Computed values

compound & symmetry & theory & site moments (Ag) [μB] \\
\hline
La$_{3}$AgSn$_{2}$ & Pnma, #62 & r2SCAN & 0.04 \\